Computed values

Calculations on Rh2Ni5Ta in #55 with r2SCAN yield an energy above hull of 89 meV/atom, a cohesive energy of 5.45 eV/atom, a states at Fermi level of 0.68 per eV per atom, an unenhanced Sommerfeld coefficient of 12.88 mJ/(mol K²), a density of 11.51 g/cm³ and a formation energy with spin-orbit coupling of -0.190 eV/atom.
With r2SCAN+U, we obtain for KTi3Si2O25P6 in #163 an energy above hull of 7 meV/atom, a states at Fermi level of 0.28 per eV per atom, an unenhanced Sommerfeld coefficient of 24.8 mJ/(mol K²) and a density of 2.66 g/cm³.